- MnGa2 [P4/mmm]: DFT-r2SCAN energy above the ground-state hull 19 meV atom⁻¹, cohesive energy 3.13 eV per atom, DOS at the Fermi level 0.50 per eV per atom, Sommerfeld constant without mass enhancement 3.54 mJ/(mol K²), density 6.60 g/cm3
- Pd3Te2 [Cmcm]: DFT-r2SCAN energy above the ground-state hull 63 meV atom⁻¹, cohesive energy 3.70 eV per atom, DOS at the Fermi level 0.52 per eV per atom, Sommerfeld constant without mass enhancement 6.10 mJ/(mol K²), density 9.62 g/cm3, formation energy per atom including spin-orbit coupling -0.322 eV per atom; vs expt.: density 9.87 g/cm³ (Rh3Te2 type, X-ray density, X-ray diffraction)
- ZrPd6Sb [P4/mmm]: DFT-r2SCAN energy above the ground-state hull 50 meV atom⁻¹, cohesive energy 4.69 eV per atom, DOS at the Fermi level 0.49 per eV per atom, Sommerfeld constant without mass enhancement 9.28 mJ/(mol K²), density 10.96 g/cm3, formation energy per atom including spin-orbit coupling -0.583 eV per atom
- Sc2InP [R-3m]: DFT-r2SCAN energy above the ground-state hull 61 meV atom⁻¹, cohesive energy 4.52 eV per atom, DOS at the Fermi level 0.49 per eV per atom, Sommerfeld constant without mass enhancement 4.64 mJ/(mol K²), density 4.46 g/cm3
- TiNbInC [P-6m2]: DFT-r2SCAN energy above the ground-state hull 0.0 meV atom⁻¹, cohesive energy 5.96 eV per atom, DOS at the Fermi level 0.34 per eV per atom, Sommerfeld constant without mass enhancement 3.24 mJ/(mol K²), density 7.26 g/cm3
- CuPtO4 [P21/c]: r2SCAN+U energy above the ground-state hull 112 meV atom⁻¹, DOS at the Fermi level 0.19 per eV per atom, Sommerfeld constant without mass enhancement 2.76 mJ/(mol K²), density 8.67 g/cm3, formation energy per atom including spin-orbit coupling -0.539 eV per atom
- La4Pt3Sn [Pmm2]: DFT-r2SCAN energy above the ground-state hull 49 meV atom⁻¹, cohesive energy 5.64 eV per atom, DOS at the Fermi level 0.60 per eV per atom, Sommerfeld constant without mass enhancement 11.36 mJ/(mol K²), density 9.67 g/cm3, formation energy per atom including spin-orbit coupling -1.113 eV per atom
- Sc4Bi2SbTe [P2/m]: r2SCAN+rVV10 energy above the ground-state hull 18 meV atom⁻¹, cohesive energy 4.46 eV per atom, DOS at the Fermi level 0.31 per eV per atom, Sommerfeld constant without mass enhancement 5.76 mJ/(mol K²), density 6.78 g/cm3, formation energy per atom including spin-orbit coupling -1.045 eV per atom
- Y2MgPd5Zn2 [P4/mbm]: DFT-r2SCAN energy above the ground-state hull 75 meV atom⁻¹, cohesive energy 4.06 eV per atom, DOS at the Fermi level 0.44 per eV per atom, Sommerfeld constant without mass enhancement 10.3 mJ/(mol K²), density 8.18 g/cm3
- Ti2Fe4Ga3 [P-3m1]: DFT-r2SCAN energy above the ground-state hull 101 meV atom⁻¹, cohesive energy 4.26 eV per atom, DOS at the Fermi level 0.51 per eV per atom, Sommerfeld constant without mass enhancement 10.71 mJ/(mol K²), density 7.43 g/cm3
- HfRhAs [Pnma]: DFT-r2SCAN energy above the ground-state hull 17 meV atom⁻¹, cohesive energy 5.95 eV per atom, DOS at the Fermi level 0.06 per eV per atom, Sommerfeld constant without mass enhancement 0.42 mJ/(mol K²), density 12.19 g/cm3, formation energy per atom including spin-orbit coupling -1.052 eV per atom
- Pt2Bi [C2/m]: DFT-r2SCAN energy above the ground-state hull 60 meV atom⁻¹, cohesive energy 4.67 eV per atom, DOS at the Fermi level 0.52 per eV per atom, Sommerfeld constant without mass enhancement 3.66 mJ/(mol K²), density 15.82 g/cm3, formation energy per atom including spin-orbit coupling -0.032 eV per atom
- Ba2SnGe2 [Cmmm]: DFT-r2SCAN energy above the ground-state hull 69 meV atom⁻¹, cohesive energy 3.67 eV per atom, DOS at the Fermi level 0.35 per eV per atom, Sommerfeld constant without mass enhancement 4.10 mJ/(mol K²), density 5.66 g/cm3, formation energy per atom including spin-orbit coupling -0.650 eV per atom
- Ba3Ag2Bi4 [C2/m]: r2SCAN+rVV10 energy above the ground-state hull 68 meV atom⁻¹, cohesive energy 3.31 eV per atom, DOS at the Fermi level 0.08 per eV per atom, Sommerfeld constant without mass enhancement 1.80 mJ/(mol K²), density 7.99 g/cm3, formation energy per atom including spin-orbit coupling -0.729 eV per atom
- TiSbSe4 [C2/m]: r2SCAN+rVV10 energy above the ground-state hull 38 meV atom⁻¹, cohesive energy 3.82 eV per atom, DOS at the Fermi level 0.36 per eV per atom, Sommerfeld constant without mass enhancement 5.10 mJ/(mol K²), density 5.43 g/cm3, formation energy per atom including spin-orbit coupling -0.732 eV per atom
- Au12Zn3Al [P4/mmm]: DFT-r2SCAN energy above the ground-state hull 43 meV atom⁻¹, cohesive energy 3.20 eV per atom, DOS at the Fermi level 0.32 per eV per atom, Sommerfeld constant without mass enhancement 11.8 mJ/(mol K²), density 16.07 g/cm3, formation energy per atom including spin-orbit coupling -0.142 eV per atom